Calculations on triclinic C12H10Cl2ZnN2O4 (#2) (cell parameters taken from C12H10Cl2HgN2O4) with HSE06+D3(BJ) (remark: doubtful) yield an electron effective mass m* of 3.48 m0. Calculations on rhombohedral TlSbTeSe (#160) with r2SCAN+rVV10 yield an electron effective mass m* of 0.12 m0. Calculations on RbNaBa2P2 (P-4m2) with r²SCAN yield an electron effective mass m* of 0.29 m0. With GGA-PBEsol, we obtain for orthorhombic Zn7S3Se4 (#44) ((001) biaxial strain, ε = +0.5%) an electron effective mass m* of 0.12 m0. With LDA, we obtain for Sc2H2O2SeS (Pm) an electron effective mass m* of 1.87 m0. Calculations on rhombohedral ordered Si0.3Ge0.7 (#160) with LDA yield an electron effective mass m* of 0.26 m0. Calculations on MgYGaO4 (Imma) with r²SCAN yield an electron effective mass m* of 0.35 m0. Calculations on CaGeF4 (Amm2) with r²SCAN yield an electron effective mass m* of 0.60 m0. Calculations on rhombohedral ordered AlP0.25As0.5Sb0.25 (#160) with GGA-PBEsol yield an electron effective mass m* of 0.33 m0. Calculations on trigonal Li2HfB2O6 (#147) with r2SCAN+rVV10 yield an electron effective mass m* of 1.80 m0. Calculations on monoclinic Ca3NF3 (#11) with r²SCAN yield an electron effective mass m* of 0.56 m0. Calculations on rhombohedral VAg3Se3S (#160) with r2SCAN+rVV10 yield an electron effective mass m* of 5.20 m0.